Calculated properties

YPd2Au (P4/mmm) by r²SCAN -> unscreened Drude plasma energy 3.32 eV, energy of the lowest-lying plasmon 8.55 eV, solar-weighted absorptance of an optically thick sample 45 %, visible light transmittance of a 10 nm film 22 %, spectral width of the indefinite-permittivity range 0.00 eV, average interband dielectric loss factor ε″ over the 800–2500 nm band 27
K3HF2 (P-3m1) by rev-vdW-DF2 -> V/N 20 Å³ per atom
C14H13N3OS (P-1) by r²SCAN+rVV10 shifted to the HSE06 gap -> long-wavelength refractive index 1.83, high-frequency dielectric constant 3.33, index of refraction n for 589 nm light 1.88, Δn(λ → ∞) 0.427, 589 nm birefringence 0.485, Abbe's number 19
Mn2SnO6 (P42/mnm) by r²SCAN -> formation energy per atom -1.9 eV atom⁻¹